Simulation summary

cubic TaNbMoFe intermetallic (space group F-43m, cubic)
functional: r2SCAN
Ta 5d PDOS at E_F (states/eV/Ta atom): 0.32
Nb 4d PDOS at E_F (states/eV/Nb atom): 0.35
Mo 4d PDOS at E_F (states/eV/Mo atom): 0.40
Fe 3d PDOS at E_F (states/eV/Fe atom): 0.54

monoclinic gallium chromium oxide (Ga2CrO5) (space group P2/m, monoclinic)
functional: r2SCAN+U
mass density: 5.31 g/cm³
energy above the convex hull of competing phases: 33 meV/atom
DOS(E_F): 0.13 per eV per atom

PrSi2 (space group I41/amd)
functional: r2SCAN
ε′(633 nm): -6.7
imaginary part of the dielectric function at 633 nm: 22

cubic zirconium cobalt arsenide (ZrCoAs) (space group F-43m, cubic)
functional: r2SCAN
remark: without LO-TO splitting
highest Γ-point phonon frequency: 252 1/cm

orthorhombic NiIrSn2 intermetallic (space group Pnnm, orthorhombic)
functional: r2SCAN
(ρλ)_max (worst transport axis): 19.7 ×10⁻¹⁶ Ω m²

tetragonal zirconium nickel copper silicide (Zr2NiCu3Si4) (space group P-4m2, tetragonal), Ag dopant on a Cu site (Ag(Cu)) (site 1 of 3), 1 out of 12
functional: r2SCAN+SOC
remark: doubtful: it includes the strain energy of another functional's geometry
substitutional energy: 1.42 eV

MgRhNiIn (space group F-43m)
functional: r2SCAN
density of states within about 0.2 eV of the Fermi energy: 0.538 states/eV per atom
Fermi-surface average of v_F: 4.572 10⁵ m/s

orthorhombic rhodium zinc arsenide (RhZn3As3) (space group Pca2_1, orthorhombic)
functional: r2SCAN+rVV10
formation enthalpy: -0.17 eV per atom